Formula	Space group	System	Method	Result
Ca3Au2As	P-3m1	-	r2SCAN meta-GGA	average Bader volume per Ca atom 13.9 Å³; average Bader volume per Au atom 31.9 Å³; average Bader volume per As atom 36.2 Å³
ordered YRh2Al1.5Ga0.5	No. 38	-	GGA-PBEsol	electronic density of states near the Fermi level (within about 0.4 eV) 0.483 states/eV per atom; G_H 45.10 GPa; E_VRH 121.0 GPa; highest zone-center phonon frequency of the computed cell 382.7 cm-1; mixing enthalpy with respect to I4/mmm YRh2Ga2 and I4/mmm YRh2Al2 -5.312 meV per atom; polycrystalline Poisson's ratio ν (Hill average) 0.341
ZrTi2V6	No. 12	lattice parameters set to ZrTi2Nb6 values	HSE06 hybrid DFT	computed VBM–CBM gap 0.00 eV
Au (111)/δ-MoN-structured MoN (10−11) interface	-	-	r²SCAN+rVV10	interfacial work of separation 2.39 J/m²; adhesion work (no more than twice the surface energy of the metal) 2.39 J/m²; Young contact angle θ_Y 17.5 °; interfacial separation 2.19 angstrom